DFT results

Q: What does DFT-r2SCAN give for hexagonal CaAuBi (space group P63mc)?
A: The conductivity effective mass at an electron concentration of 10²⁰ cm⁻³ and 300 K is 0.21 m_e, the hole conductivity effective mass m*_c (p = 10²⁰ cm⁻³, T = 300 K) is 0.19 m_e, the dual-sign Seebeck coefficient at 300 K is 0 uV/K, the complexity factor N_v*K* at an electron doping level of 10²⁰ cm⁻³ and T = 300 K is 7.8 and the complexity factor (p-type, 10²⁰ carriers/cm³, 300 K) is 3.4.

Task: estimate the r2SCAN with spin-orbit coupling result for cubic SrCaSn (space group F-43m) (temperature: 300, doping: 20).
Answer: conductivity effective mass at an electron concentration of 10²⁰ cm⁻³ and 300 K 0.58 m_e, maximum n-type power factor at 300 K (τ = 10 fs) 8.4 μW/(cm K²), n-type PF_max (best axis, 300 K, τ = 10 fs) 8.4 μW/(cm K²), hole conductivity effective mass m*_c (p = 10²⁰ cm⁻³, T = 300 K) 1.89 m_e, maximum p-type power factor at 300 K (τ = 10 fs) 31.1 μW/(cm K²) and best-axis power factor S²σ at optimal hole doping at 300 K for a relaxation time of 10 fs 31.1 μW/(cm K²)